Simulation summary

Task: estimate the r2SCAN+U result for Ba5 O14 V5 in C2/m, #12.
Answer: magnetization 0.23 T

Q: What does r2SCAN+U give for Cl6 Rb2 U1 in P2_1/c, #14?
A: The magnetization is 0.075 T.

Task: estimate the r2SCAN+U+rVV10 result for Cl6 Co1 Cs1 Rh1 in C2, #5.
Answer: magnetization 0.14 T

Q: What does r2SCAN+rVV10 give for CrIrTe in Amm2?
A: The magnetization is 0.056 T and the spin polarisation at the Fermi level is -22 %.

Q: What does DFT (r2SCAN) give for Cu1 Ni15 Ti4 in P4/mmm, #123?
A: The magnetization is 0.089 T and the spin polarisation at the Fermi level is -52 %.

Task: estimate the r2SCAN+U result for Ce2 O4 Si1 Te1 in Pbcm, #57.
Answer: magnetization 0.18 T

Task: estimate the DFT (r2SCAN) result for Ni3 Si2 Y1 in C2/m, #12.
Answer: magnetization 0.044 T and spin polarisation at the Fermi level 0.0 %

Task: estimate the DFT (r2SCAN) result for Ac5 O12 Pd2 in C2/m, #12.
Answer: magnetization 0.037 T and spin polarisation at the Fermi level -81 %

Q: What does DFT (r2SCAN) give for KRhIO6 in P312?
A: The magnetization is 0.084 T.

Q: What does r2SCAN+rVV10 give for In1 Te8 V4 in F-43m, #216?
A: The magnetization is 0.23 T and the spin polarisation at the Fermi level is 86 %.

Task: estimate the DFT (r2SCAN) result for Hf2VNi9 in P4/mmm.
Answer: magnetization 0.10 T and spin polarisation at the Fermi level 87 %

Task: estimate the DFT (r2SCAN) result for Eu1 F7 Na3 in Cm, #8.
Answer: magnetization 0.37 T

Task: estimate the DFT (r2SCAN) result for Al1 Fe1 Ni14 in Amm2, #38.
Answer: magnetization 0.81 T and spin polarisation at the Fermi level -66 %

Q: What does DFT (r2SCAN) give for Co4 Ni8 Rh1 in C2/m, #12?
A: The magnetization is 1.19 T and the spin polarisation at the Fermi level is -69 %.

Task: estimate the DFT (r2SCAN) result for Ca2 Cd1 O6 Os1 in R3, #146.
Answer: magnetization 0.18 T and spin polarisation at the Fermi level 100 %

Q: What does DFT (r2SCAN) give for Fe8 Mo3 Ti1 in P3m1, #156?
A: The magnetization is 1.51 T and the spin polarisation at the Fermi level is 22 %.